LaZnGaAl<sub>2</sub> intermetallic (#119) / DFT (r2SCAN) / ⟨q<sub>Bader</sub>⟩(La): 1.41 e / ⟨q<sub>Bader</sub>⟩(Zn): -0.95 e / ⟨q<sub>Bader</sub>⟩(Ga): -1.37 e / ⟨q<sub>Bader</sub>⟩(Al): 0.45 e
Cs3SbCl7 (P4/mbm) / r²SCAN+rVV10 / E above hull: 45 meV atom⁻¹ / cohesion energy: 3.07 eV/atom / density: 3.44 g/cc / spin-orbit-corrected formation energy per atom: -1.768 eV/atom